## Ta4Ti3W2 (P-3m1)
r2SCAN+SOC results
volume: 17.1 Å³/atom

## ordered AuIn0.8Al0.2 (P1)
DFT-r2SCAN results
plasma frequency: 5.53 eV
root-mean-square Fermi velocity: 9.03 ×10⁵ m/s
ρλ: 15.3 ×10⁻¹⁶ Ω m²
minimum unscreened plasma frequency: 5.11 eV
Drude plasma energy (maximum over directions): 6.15 eV
product of bulk resistivity and mean free path (ρ0λ) along the optimal axis: 13.0 ×10⁻¹⁶ Ω m²

## HoInIr (P-62m)
DFT-r2SCAN results
shear modulus μ: 37.6 GPa
tensile modulus: 102 GPa
ν: 0.36
calculated density: 12.5 g/cm^3
B: 122 GPa
universal anisotropy index A^U: 0.31

## ScSe3Si (R-3), P incorporated on the Se sublattice (P_{Se}), under the most favorable growth conditions for the defect
r2SCAN+rVV10 with HSE06 band edges results
defect formation energy E^f for a mid-gap Fermi level: 1.71 eV

## CIn2Ti4(001) (I41/amd), thickness t = 6.4 Å
r2SCAN+rVV10 results
surface energy γ: 1.36 J m-2

## ordered Ba0.25Sr0.75S (Cmmm)
r2SCAN with spin–orbit coupling results
valence-band ΔSO: 0.12 eV
spin-splitting energy ΔE (VB): 0.00 meV
valence-band spin-splitting coefficient α: 0.00 eV Å
conduction band spin-splitting energy: 0.00 meV
spin-splitting parameter α of the conduction band: 0.00 eV Å

## BeCsH4K (Cmcm)
DFT-r2SCAN results
mh* (∥ a): 0.83 m_0
hole effective mass along [001]: 1.8 m_0
m*h,b: 5.1 m_0

## In2MoO6 (P42/mnm), Mo-site vacancy (V_{Mo}), under the most favorable growth conditions for the defect
r2SCAN with HSE06 band edges results
remark: further charges may be stable
defect formation energy E^f for a mid-gap Fermi level: 8.31 eV

## Al3As2LiSe2 (P-4m2)
mBJ results
electron band mass: 0.41 m_0

## Ca2Pt4Zn3In (P-4m2)
DFT-r2SCAN results
DOS at EF: 0.33 per eV per atom

## Ge3LiPt4Sr2 (P-4m2)
DFT-r2SCAN results
zz component of the Li electric-field-gradient tensor in its principal axis system: 0.09 ×10²¹ V/m²
asymmetry parameter of the electric field gradient at Li: 0.00
modulus of the lithium nuclear quadrupole coupling e²Qq/h: 0.087 MHz
Li NQR frequency ν_NQR (highest line): 0.043 MHz
zz component of the Sr electric-field-gradient tensor in its principal axis system: -2.26 ×10²¹ V/m²
asymmetry parameter of the electric field gradient at Sr: 0.10

## Pd5In3 on Ge(111)
DFT-r2SCAN results
interface energy per unit area: 0.69 J m-2

## As3PaRa2 (C2/m)
r2SCAN+rVV10 results
enthalpy of formation: -1.24 eV atom⁻¹

## AgAuS4SnSr (C2)
DFT-PBEsol results
G_VRH: 9.60 GPa
polycrystalline Young's modulus (Hill): 26.43 GPa
maximum zone-centre phonon frequency ω_max of the modelled cell: 348.5 1/cm
enthalpy of mixing ΔH_mix from the I222 end members SrAu2SnS4 and SrAg2SnS4: 3.099 meV/atom
Poisson's ratio (Hill): 0.376
longitudinal sound speed in the polycrystalline material: 2.946 km/s

## CuEuFTe (P4/nmm)
DFT-r2SCAN results
Eu 5d electron count per atom (filled states): 0.9
europium 5d band centre (filled states only, valence band top at zero): -5.17 eV
Eu 4f electron count per atom (filled states): 7.0
europium 4f band centre (filled states only, valence band top at zero): -0.12 eV
Cu 3d electron count per atom (filled states): 9.8
copper 3d band centre (filled states only, valence band top at zero): -3.25 eV

## KCNS (Pbcm), +3% uniaxial strain along [100]
SCAN results
remark: doubtful
hole eff. mass (directional harmonic avg.): 1.563 m_0

## Se2Si(112) (I-42d)
r2SCAN+rVV10 results
surface energy γ: 0.72 J m-2

## BaSnGe (P2/c)
PET-OMat-S (machine-learned potential) results
volume: 32.7 Å³/atom

## Ga2MgRhSc4 (R-3m)
DFT-r2SCAN results
intensity reflection coefficient at 450 nm: 46 %
intensity reflection coefficient at 550 nm: 53 %
intensity reflection coefficient at 633 nm: 54 %
intensity reflection coefficient at 650 nm: 54 %

## AsBa8Pd2 (P-1)
r2SCAN+rVV10 results
enthalpy of formation: -0.49 eV atom⁻¹

## P63mc CdSe(11-20) on P2/c YTaO4(010)
r2SCAN+rVV10 results
W_sep: 0.54 J m-2
shortest interatomic distance across the interface: 2.35 Å
interfacial dipole energy: 0.20 eV

## BiPbPd (I4mm)
DFT-r2SCAN results
magnetic moment: 0.00 μ_B/atom

## Fe2OS2Sr(021) (Pmmn), S termination above FeO, S and Fe, from the bulk band edges
DFT-r2SCAN results
E_vac − E_CBM: 3.66 eV

## Ca2N2NiRh (Pmmm)
DFT-r2SCAN results
elastic modulus c11: 290 GPa
elastic modulus c12: 66.7 GPa
elastic modulus c13: 54.9 GPa
elastic modulus c22: 387 GPa
elastic modulus c23: 52.8 GPa
elastic modulus c33: 133 GPa